- Cu₃AlS₄ (P4̄3m, no. 215): r2SCAN volume of the unit cell 143.1 Å³, number of formula units Z 1, volume per atom 17.89 Å³
- PdNi₃Ge₂Si₂ (Pm, no. 6): PBE volume of the unit cell (Z = 1) 109.6 Å³
- Fe₁₃O₁₄ (R3̄, no. 148): r²SCAN+U volume of the unit cell (hexagonal axes) 835.9 Å³, number of formula units Z 3
- VPS₃ (Cmc2₁, no. 36): r2SCAN volume of the unit cell (Z = 8) 812.0 Å³